Calculated properties

At the HSE06 level, InGa2BAs4 [#160] shows a lowest optical phonon frequency at Γ (imaginary shown as negative) of 44.06 1/cm. At the HSE06 level, TaGaP [#129] (on the lattice of TaSiP) shows a lowest optical phonon frequency at Γ (imaginary shown as negative) of 90.44 1/cm.